Q: What does PBEsol give for Nb2HfC (P63/mmc)?
A: The volume of the conventional unit cell (8 atoms) is 126.1 Å³.

Q: What does r²SCAN+U give for Ni5Nb3O12 (R3)?
A: The unit cell volume (hexagonal axes, 60 atoms) is 641.4 Å³.

Q: What does r²SCAN+rVV10 give for Bi3TeSe3 (P2_1/m, monoclinic)?
A: The conventional cell volume (Z = 2) is 451.8 Å³.

Task: estimate the PET-MAD-S 1.6 (machine-learned potential) result for Sn (Pm-3m).
Answer: unit-cell volume (1 atom) 28.63 Å³ and volume per atom 28.63 Å³

Task: estimate the PET-OMAD-S (machine-learned potential) result for PbZn2SeTe2 (Imm2, orthorhombic).
Answer: cell volume V 372.7 Å³ and number of formula units Z 2

Task: estimate the PBE+U result for HgCr2Se4 (Fd-3m).
Answer: unit-cell volume (56 atoms) 1325 Å³

Q: What does MACE-MPA-0 (machine-learned potential) give for Sc3CuO (P4/mbm, tetragonal)?
A: The volume of the conventional unit cell is 162.1 Å³, the number of formula units Z is 2 and the volume per atom is 16.21 Å³.

Q: What does r²SCAN give for B2 HfRu?
A: The conventional cell volume (Z = 1) is 33.72 Å³.

Task: estimate the r²SCAN result for HfCo6Ge6 (P6/mmm, hexagonal).
Answer: volume of the conventional unit cell 166.7 Å³, number of formula units Z 1 and volume per atom 12.82 Å³

Q: What does r²SCAN give for WTi3Si2Ge2 (Pmmm, orthorhombic)?
A: The cell volume V (Z = 1) is 120.9 Å³.

Task: estimate the PBEsol result for MgIn2Se4 (P-42m).
Answer: volume of the conventional unit cell (7 atoms) 194.9 Å³

Task: estimate the r²SCAN-L result for CaYSn2 (P4/mmm).
Answer: cell volume V (Z = 1) 108.8 Å³